Calculated properties

Q: What does HSE06 with r2SCAN's spin-orbit shift give for the MoTe2/ZnPS3 vdW heterojunction?
A: The computed band gap Eg of the bottom layer is 3.430 eV and the computed band gap Eg of the top layer is 1.367 eV.

Q: What does HSE06 with r2SCAN's spin-orbit shift give for the WTeS/ZrSe2 vdW heterojunction?
A: The computed band gap Eg of the bottom layer is 1.08 eV and the computed band gap Eg of the top layer is 1.65 eV.